DFT results

With DFT-r2SCAN, we obtain for YPd2 [P6/mmm] a distance to the convex hull of 170 meV per atom, a cohesive energy Ec of 4.85 eV per atom, a total density of states (TDOS) at EF of 0.48 per eV per atom, a Sommerfeld constant without mass enhancement of 3.42 mJ/(mol K²) and a ρ of 8.30 g cm⁻³.
Calculations on Sc2SbN [P4/nmm] with DFT-r2SCAN yield a distance to the convex hull of 86 meV per atom, a cohesive energy Ec of 5.41 eV per atom, a total density of states (TDOS) at EF of 0.10 per eV per atom, a Sommerfeld constant without mass enhancement of 0.92 mJ/(mol K²), a ρ of 5.01 g cm⁻³ and an E_form (SOC) of -1.565 eV per atom.
Calculations on ScPtPdIn [F-43m] with PBEsol+DMFT yield a Sommerfeld constant of 4.452 mJ/(mol K²).
With PBEsol+DMFT, we obtain for Hf2Ru (110) [P4/mmm] (4.5 Å thin film) a Sommerfeld constant of 9.072 mJ/(mol K²).
With DFT-r2SCAN, we obtain for CaLaMgAg [F-43m] a distance to the convex hull of 59 meV per atom, a cohesive energy Ec of 2.81 eV per atom, a total density of states (TDOS) at EF of 0.64 per eV per atom, a Sommerfeld constant without mass enhancement of 6.00 mJ/(mol K²) and a ρ of 4.52 g cm⁻³.
With DFT-r2SCAN, we obtain for Pd3Bi2Se [C2/c] a distance to the convex hull of 95 meV per atom, a cohesive energy Ec of 3.47 eV per atom, a total density of states (TDOS) at EF of 0.36 per eV per atom, a Sommerfeld constant without mass enhancement of 5.10 mJ/(mol K²), a ρ of 11.08 g cm⁻³ and an E_form (SOC) of -0.201 eV per atom.
Calculations on NbPt6In [P4/mmm] with DFT-r2SCAN yield a distance to the convex hull of 0.0 meV per atom, a cohesive energy Ec of 5.99 eV per atom, a total density of states (TDOS) at EF of 0.15 per eV per atom, a Sommerfeld constant without mass enhancement of 2.88 mJ/(mol K²), a ρ of 17.96 g cm⁻³ and an E_form (SOC) of -0.593 eV per atom.
With DFT-r2SCAN, we obtain for ordered Sr1.5Ca0.5Mg [P4/mmm] a distance to the convex hull of 41 meV per atom, a cohesive energy Ec of 1.84 eV per atom, a total density of states (TDOS) at EF of 1.04 per eV per atom, a Sommerfeld constant without mass enhancement of 7.32 mJ/(mol K²) and a ρ of 2.36 g cm⁻³.
Calculations on Ti2IrPdCu2Al2 [P-4m2] with DFT-r2SCAN yield a distance to the convex hull of 25 meV per atom, a cohesive energy Ec of 5.09 eV per atom, a total density of states (TDOS) at EF of 0.57 per eV per atom, a Sommerfeld constant without mass enhancement of 10.64 mJ/(mol K²), a ρ of 8.49 g cm⁻³ and an E_form (SOC) of -0.643 eV per atom.
Calculations on chalcopyrite cadmium silicon arsenide (CdSiAs2) with DFT-r2SCAN yield an average linear thermal expansion coefficient at 300 K of 5.397 ×10⁻⁶ K⁻¹, an overall Grueneisen parameter (T = 300 K) of 0.706, a constant-pressure heat capacity at 300 K of 91.12 J/(mol K) and a S(298.15 K) of 132.56 J/(mol K). In the lab, CdSiAs2 (I-42d) shows a standard entropy of 150.8 J/(mol K).
With DFT-r2SCAN, we obtain for CaAg2V4O12 [P4/nbm] a CV at 50 K of 80 J/(mol K), a CV at 100 K of 180 J/(mol K), a CV at 200 K of 296 J/(mol K), a CV at 298 K of 357 J/(mol K), a CV at 600 K of 431 J/(mol K) and a CV at 1000 K of 458 J/(mol K).
Calculations on α-V2O5 [Pmmn] with r2SCAN+rVV10 yield a vibrational entropy S_vib at T = 50 K of 7.7 J/(mol K), a vibrational entropy S_vib at T = 100 K of 30.1 J/(mol K), a vibrational entropy S_vib at T = 200 K of 80.5 J/(mol K), a vibrational entropy S_vib at T = 298 K of 124.6 J/(mol K), a vibrational entropy S_vib at T = 600 K of 224.0 J/(mol K) and a vibrational entropy S_vib at T = 1000 K of 306.6 J/(mol K). Measurements on it find a standard entropy of 31.3 cal/(mol K) (298.15 K).